Simulation summary

* cubic NdPd3S4 (Pm-3n, cubic): r²SCAN vib. entropy (50 K) 30.4 J/(mol K), vib. entropy (100 K) 87.2 J/(mol K), vib. entropy (200 K) 184.8 J/(mol K), vib. entropy (298 K) 254.4 J/(mol K), vib. entropy (600 K) 387.2 J/(mol K), vib. entropy (1000 K) 487.2 J/(mol K)
* β-FeSe (P4/nmm): r2SCAN+rVV10 vib. entropy (50 K) 8.6 J/(mol K), vib. entropy (100 K) 23.8 J/(mol K), vib. entropy (200 K) 50.0 J/(mol K), vib. entropy (298 K) 68.0 J/(mol K), vib. entropy (600 K) 101.6 J/(mol K), vib. entropy (1000 K) 126.8 J/(mol K)
* orthorhombic SrZn2 (Imma, orthorhombic): r²SCAN vib. entropy (50 K) 20.4 J/(mol K), vib. entropy (100 K) 55.8 J/(mol K), vib. entropy (200 K) 102.6 J/(mol K), vib. entropy (298 K) 131.4 J/(mol K), vib. entropy (600 K) 183.0 J/(mol K), vib. entropy (1000 K) 221.1 J/(mol K)
* monoclinic Ba2SrIrO6 (C2/m, monoclinic): r²SCAN vib. entropy (50 K) 34 J/(mol K), vib. entropy (100 K) 94 J/(mol K), vib. entropy (200 K) 195 J/(mol K), vib. entropy (298 K) 272 J/(mol K), vib. entropy (600 K) 428 J/(mol K), vib. entropy (1000 K) 551 J/(mol K)